DFT results

## silicon scandium lanthanum oxynitride glass (Sc/(Si+Sc+La) = 0.22, La/(Si+Sc+La) = 0.14, N/(N+O) = 0.27)
hybrid DFT (HSE06) results
remark: a learned potential made the glass
theoretical gap with tail states: 4.405 eV

## ZrTa3Al2C2 [P3m1], neutral Zr vacancy, supercell size: 32 atoms, reference: pure elements
PET-MAD-S 1.6 (machine-learned potential) results
formation energy: 3.92 eV

## SrGeTeO6 [P312]
DFT (r2SCAN) results
electrons per atom (filled shells, Te 5p): 1.3
band centre from the valence band top (filled shells, Te 5p): -4.66 eV
electrons per atom (filled shells, O 2p): 5.0
band centre from the valence band top (filled shells, O 2p): -1.84 eV

## film of rhombohedral CdCN2 (01-12) on monoclinic TaON (100)
r²SCAN+rVV10 results
work of separation: 1.15 J/m²
shortest distance across: 2.21 Å
interface dipole: -0.921 eV

## PbGe3 [P-4m2], neutral interstitial Pb, germanium-rich, 32 atoms/cell
LAK results
remark: doubtful: it includes the strain energy of another functional's geometry
formation energy: 3.09 eV

## AlTh2ON3 [I4mm]
DFT (r2SCAN) results
density: 9.93 g/cm³
energy above competing phases: 125 meV/atom
cohesive energy: 6.83 eV/atom

## Co3Cr4(PO4)6 [P-1], (010) surface, ending in O (out of CrO3) over CrO2 (out of CrO3) and P
r²SCAN+U results
outer atoms move out from slab middle (O): -0.16 Å

## V2WO8 [Cm], neutral vanadium vacancy, 2a position, fractional coordinates 0.38, 0, 0.21, vanadium-rich environment
DFT (r2SCAN) results
formation energy: 11.13 eV

## film of rhombohedral AlF3 (10-14) on rhombohedral RhF3 (10-14)
r²SCAN+rVV10 results
work of separation: 2.84 J/m²
shortest distance across: 1.81 Å
interface dipole: 1.23 eV

## GaGePb [R-3m]
r²SCAN+SOC results
volume: 27.9 Å³/atom

## Cu3NbS2Te2 [Cmm2], I incorporated on the Te sublattice, substituted fraction x = 1/8
DD-RSH-CAM results
remark: doubtful
theoretical widest gap near the Fermi level: 1.002 eV

## ordered TaW0.5Mo1.5 [P4mm], spin-orbit: if heavy
the bands' velocities (r²SCAN, with PBEsol's spin-orbit correction) results
plasma energy in r2SCAN, with any correction for spin-orbit coupling: 6.39 eV

## RbCO2N5 [Cc], electrons in the conduction band
r²SCAN + SOC results
remark: The electrons are so heavy that they may hop rather than move in bands, which the calculation assumes
Seebeck coefficient at 600 K (doping 1e+18 per cm³): -819 μV/K
Seebeck coefficient at 600 K (doping 1e+19 per cm³): -620 μV/K
Seebeck coefficient at 600 K (doping 1e+20 per cm³): -421 μV/K
Seebeck coefficient at 600 K (doping 1e+21 per cm³): -219 μV/K

## β1-NiZn [P4/mmm]
r²SCAN + SOC results
remark: The undoped crystal's own electrons and holes change the coefficient by 10 μV/K or more up to 10²¹ per cm³ at 300 K, up to 10²¹ at 600 K and up to 10²¹ at 900 K, and the second set's often at heavier doping and lower temperature too. Those values, of which some even have their sign reversed, hang on the overlap, and on giving electrons and holes the same relaxation time
undoped Seebeck coefficient (300 K): -3 μV/K
undoped Seebeck coefficient (600 K): -7 μV/K
undoped Seebeck coefficient (900 K): -10 μV/K

## ZnMoO4 [P-1]
DFT (r2SCAN) results
electrons per atom (filled shells, Zn 3d): 9.9
band centre from the valence band top (filled shells, Zn 3d): -3.84 eV
electrons per atom (filled shells, Mo 4d): 3.4
band centre from the valence band top (filled shells, Mo 4d): -3.80 eV
electrons per atom (filled shells, O 2p): 4.9
band centre from the valence band top (filled shells, O 2p): -2.30 eV

## SrLaAgTe2Se [Cmcm], for T = 300 K
r²SCAN+rVV10 results
cubic forces at classical thermal displacements percent of harmonic: 21
four phonon percent of heat carrying phonons scattering: 11
tunnelling percent of conductivity: 9

## YCr4Al8 [I4/mmm]
r²SCAN + SOC results
magnetic anisotropy constant: -0.40 MJ/m³
magnetic anisotropy energy: -0.13 meV per magnetic atom

## InIrCl6 [C2]
r²SCAN+rVV10 results
layer electron affinity: 4.01 eV
layer thickness between outermost nuclei: 2.72 Å
layer spacing in the crystal: 5.74 Å
shortest contact between layers: 3.56 Å

## Ag5FI4 [I4/mmm]
PET-MAD-S 1.6+D3(BJ) (machine-learned potential) results
formation energy: -0.50 eV/atom

## InCr2F6 [C2]
r²SCAN+U results
energy above hull: 87 meV/atom
density: 3.69 g/cm³

## Ca2Si3O8 [C2/m]
DFT (PBEsol) results
volume: 10.4 Å³/atom

## beta-Ga2O3 [C2/m], defect pair of Be incorporated on the Ga sublattice and Zn incorporated on the Ga sublattice
hybrid DFT (HSE06) results
binding energy (positive if they attract) (Fermi level at mid-gap): -0.33 eV
binding energy (positive if they attract) (Fermi level at the conduction band's bottom): -0.33 eV
binding energy (positive if they attract) (between neutral defects): 0.74 eV

## BaSrCaSeO6 [F-43m], for T = 300 K
DFT (r2SCAN) results
lattice thermal conductivity: 1.7 W/(m K)
isotopically pure lattice thermal conductivity: 1.7 W/(m K)
lattice thermal conductivity in 100 nm grains: 1.5 W/(m K)
lattice thermal diffusivity: 0.69 mm²/s
isochoric heat capacity: 2.44 MJ/(m³ K)
heat capacity weighted anharmonic linewidth percent of frequency: 4.5

## Ba2OS [Cmc21]
r²SCAN+rVV10 results
volume: 29.7 Å³/atom

## YAgW2O8 [C2/m]
DFT (r2SCAN) results
mean phonon frequency (Ag): 70 cm-1
mean phonon frequency (Y): 179 cm-1
mean phonon frequency (W): 197 cm-1
mean phonon frequency (O): 461 cm-1

## C18H14N4 [P-1]
r²SCAN+rVV10 results
energy above hull: 281 meV/atom
cohesive energy: 5.19 eV/atom
density: 1.47 g/cm³

## CsLaO2 [P6_3/mmc]
hybrid DFT (HSE06) results
theoretical least direct gap: 4.32 eV
theoretical band gap with spin-orbit coupling: 4.23 eV

## InSbS [C2/m]
r²SCAN+rVV10 and r²SCAN results
strongest infrared line: 234 cm-1
strongest infrared line's intensity: 331 km/mol
total infrared intensity: 789 km/mol
highest polar longitudinal frequency: 287 cm-1

## HfGeTe [P4/nmm]
HSE06 + SOC results
undoped conductivity over relaxation time (300 K): 280 ×10¹⁸ per Ω m s
undoped conductivity over relaxation time (600 K): 280 ×10¹⁸ per Ω m s
undoped conductivity over relaxation time (900 K): 280 ×10¹⁸ per Ω m s

## CsTi(C2O4)2·5H2O [P2_1/m]
r²SCAN+U+rVV10 results
electrons per atom (filled shells, Cs 5p): 6.0
band centre from the valence band top (filled shells, Cs 5p): -7.66 eV
electrons per atom (filled shells, Ti 3d): 2.1
band centre from the valence band top (filled shells, Ti 3d): -2.90 eV
electrons per atom (filled shells, H 1s): 0.4
band centre from the valence band top (filled shells, H 1s): -8.90 eV

## Pa7Tl [Fm-3m]
DFT (r2SCAN) results
mean Bader basin volume (Pa): 24.7 Å³
mean Bader basin volume (Tl): 24.5 Å³

## low-temperature monoclinic BiPO4, F incorporated on the O sublattice, 4e (0.41, 0.2, 0.12)
DD-RSH-CAM results
transition level above valence band (+1/-1): 5.26 eV
transition level below conduction band (+1/-1): 1.23 eV